Simulation summary

Crystal, Space group, System, Theory, Remark, Result, experiment
K2NbSi6O15, P-1, -, r2SCAN shifted to the HSE06 gap, -, index of refraction at 589 nm along a principal axis tilted 11° from a 1.60; real part of the refractive index at 589 nm with the electric field 39° off the b axis 1.61; real part of the refractive index at 589 nm with the electric field 54° off the b axis 1.62, -
Cs3Ca2SnCl9, P-3m1, -, r2SCAN+rVV10, -, principal EFG component V_zz at the Ca site 0.056 ×10²¹ V/m²; η_Q(Ca) 0.00; magnitude of the Ca quadrupole coupling constant 0.056 MHz; highest Ca NQR frequency 0.012 MHz; principal EFG component V_zz at the Sn site -0.20 ×10²¹ V/m²; η_Q(Sn) 0.00, -
LiNpF6, C2/m, -, r2SCAN+U, -, 6d-projected electron count per Np site in the occupied bands 1.3; DOS-weighted average of E − E_VBM over occupied Np 6d states -4.16 eV; 5f-projected electron count per Np site in the occupied bands 3.4; DOS-weighted average of E − E_VBM over occupied Np 5f states -1.85 eV; 2p-projected electron count per F site in the occupied bands 5.4; DOS-weighted average of E − E_VBM over occupied F 2p states -3.31 eV, -
PdSe2, R-3m, -, r2SCAN+rVV10, -, unscreened Drude plasma frequency ħω_p 1.87 eV; lowest plasmon energy 4.45 eV; threshold photon energy ħω_ib for interband absorption 0.32 eV; width of the transparency window above the plasmon 0.00 eV; solar absorptance at zero transmittance 46 %; daylight transmittance of a 10 nm film 18 %, -
Pd2As2O7, C2/c, -, r²SCAN, -, principal EFG component V_zz at the As site 10.8 ×10²¹ V/m²; η_Q(As) 0.90; magnitude of the As quadrupole coupling constant 81.0 MHz; highest As NQR frequency 45.7 MHz, -
Fr2KAgF6, Fm-3m, -, HSE, -, calculated VBM–CBM gap 3.08 eV, -
alpha-dimagnesium tricarbide, -, -, r²SCAN, -, α_e 1.11; polaronic binding energy of a conduction electron 84 meV; electron polaron effective mass 0.74 m₀; hole polaron coupling constant (Froehlich alpha) 1.79; E_b (hole polaron) 138 meV; averaged LO-phonon energy E_LO 75 meV, -
TbNi3Ga2, P6/mmm, -, r²SCAN, -, d_NN(Ni–Ga) 2.42 Å; NN Ni–Ni separation 2.46 Å; d_NN(Tb–Ni) 2.75 Å; d_NN(Tb–Ga) 3.03 Å, -
Sr3GeO5, P4/ncc, -, r²SCAN, -, shear elastic modulus 42.5 GPa; elastic modulus 101 GPa; Poisson ratio (ν) 0.19; volumetric mass density 4.96 g/cc; incompressibility K 47.1 GPa; universal anisotropy index A^U 1.1, -
MnFe3, P63/mmc, "neutral Mn vacancy, Mn-rich", r²SCAN, "Another defect let the crystal relax to a form that is 8 meV per atom lower, so the crystal may be unstable, though in a metal so small a gain may come from the sampling of k-points", formation energy before geometry optimization 1.93 eV, -
barium oxide chloride, P63mc, evaluated at temperature T = 300 K, r2SCAN+rVV10, -, cubic anharmonic force as a percentage of the harmonic force at classical thermal displacements 21; four-phonon scattering as a percentage of all scattering of heat-carrying phonons 10; coherence contribution to lattice thermal conductivity in percent 18, -
Na3GeSe3, P21/c, -, r2SCAN+rVV10, -, ΔE_hull 0.0 meV atom⁻¹; atomization energy per atom 3.24 eV/atom; volumetric mass density 3.58 g/cc, -
ZnCr2Se2S2, F-43m, -, r²SCAN, -, ΔE_hull 11 meV atom⁻¹; atomization energy per atom 3.73 eV/atom; volumetric mass density 4.82 g/cc, -
SiGe, R3, "neutral Ge-on-Si antisite (next to 4 Ge), 32-atom cell, Ge-rich", r2SCAN+rVV10, -, E_f 0.33 eV, -
cubic yttrium(III) oxide, Ia-3, -, PBE0, -, length of lattice vector a 10.589 Å, "a = 10.604 Å (cubic, X-ray diffraction)"
Pb13Bi10Te15, C2/m, -, r2SCAN+rVV10, -, volume 34.2 Å3/atom, -
LaRuRhSi2, I-4m2, -, r²SCAN, -, σ_abs/V for a small spherical nanoparticle in water at λ = 400–700 nm 17 μm²/μm³; σ_abs/V for a small spherical nanoparticle in water at λ = 700–1350 nm 7.3 μm²/μm³, -
trinickel diborate kotoite, -, -, r2SCAN+U, -, one-dimensional rms displacement of Ni atoms at 298 K 0.065 Å; one-dimensional rms displacement of B atoms at 298 K 0.066 Å; one-dimensional rms displacement of O atoms at 298 K 0.070 Å, -
VWRu, P4/nmm, -, r²SCAN, -, V 3d PDOS at E_F (states/eV/V atom) 0.52; W 5d PDOS at E_F (states/eV/W atom) 0.24; Ru 4d PDOS at E_F (states/eV/Ru atom) 0.78, -
UReB4, Cmmm, "Hf replacing U (Hf_U), 1-in-4 replacement", r2SCAN+SOC, -, density of states within about 0.4 eV of the Fermi energy 0.503 states/eV per atom, -
KFeO3, Pm-3m, FM configuration, HSE, -, calculated VBM–CBM gap 0.00 eV, -
La4Bi2PS, Imma, -, r2SCAN+rVV10, -, principal EFG component V_zz at the P site 0.69 ×10²¹ V/m²; η_Q(P) 0.20; principal EFG component V_zz at the S site 1.14 ×10²¹ V/m²; η_Q(S) 0.14; magnitude of the S quadrupole coupling constant 1.90 MHz; highest S NQR frequency 0.955 MHz, -
Ba2Zn3Sn, Pmm2, -, vdW-DF-C09, doubtful: it includes the strain energy of another functional's geometry, formation energy from the elements -0.32 eV/atom, -
vacancy-ordered double perovskite rubidium hexabromostannate(IV), Fm-3m, holes, r2SCAN + spin-orbit coupling, -, peak thermoelectric power factor per relaxation time at 300 K 16 ×10¹⁰ W/(m K² s); peak thermoelectric power factor per relaxation time at 600 K 32 ×10¹⁰ W/(m K² s); peak thermoelectric power factor per relaxation time at 900 K 39 ×10¹⁰ W/(m K² s), -
LaNiCN, P4/nmm, -, r²SCAN, -, magnitude of the N quadrupole coupling constant 1.01 MHz; highest N NQR frequency 0.756 MHz, -
cobalt nickel cyclotetraphosphate, C2/c, evaluated at temperature T = 300 K, r2SCAN+U, -, lattice thermal conductivity along the a axis within a single 100 nm grain 1.5 W/m·K; grain-interior phonon thermal conductivity parallel to b at 100 nm grain size 1.7 W/m·K; phonon thermal conductivity in the c direction inside one 100 nm grain 1.6 W/m·K, -
LiGaTi2O6, Cm, -, GGA-PBEsol, -, volumetric mass density 4.16 g/cc; energy relative to the most stable decomposition products 49 meV atom⁻¹, -
La4CuO7, C2/m, -, r2SCAN shifted to the HSE06 gap, -, n(0) 2.12; optical dielectric constant 4.51; refractive index at a wavelength of 589 nm 2.23; birefringence Δn at long wavelengths 0.378; optical anisotropy Δn (589 nm) 0.562; direct absorption edge (α = 1 μm⁻¹) 3.35 eV, -
Cs5PuO6, C2/m, -, r2SCAN shifted to the HSE06 gap, -, direct absorption edge (α = 1 μm⁻¹) 3.49 eV; calculated absorption edge offset above E_g 0.09 eV; direct absorption edge (α = 10 μm⁻¹) 3.59 eV; direct contribution to the absorption coefficient at 589 nm 0.00 per μm; η_max of an ideal 0.5 μm thick solar cell (direct transitions only) 1.3 %, -
Cr2RuPt, Pmmm, -, GGA-PBEsol, -, volume 12.7 Å3/atom, -
TiNbGe, P-62m, -, r²SCAN, -, formation energy from the elements -0.63 eV/atom, -
NdCo2P2, I4/mmm, -, r²SCAN, -, Nd 5d PDOS at E_F (states/eV/Nd atom) 0.36; Co 3d PDOS at E_F (states/eV/Co atom) 0.45; P 3p PDOS at E_F (states/eV/P atom) 0.20, -